First-principles data

## Ta2Nb2Mn (Fmmm, orthorhombic)
HISS results
cell volume: 329.4 Å³
number of atoms in the cell: 20
volume per atom: 16.47 Å³

## Ca16Si3Sb2Te7 (P1, triclinic)
r2SCAN+rVV10 results
unit cell volume: 815.1 Å³
number of formula units Z: 1

## Hf2SBr2 (P63/mmc, hexagonal)
r2SCAN+D4 results
conventional cell volume (10 atoms): 214.7 Å³
volume per atom: 21.47 Å³

## Mg3Hf4Zr2 (P-1)
DFT (r2SCAN) results
unit cell volume (Z = 1): 205.8 Å³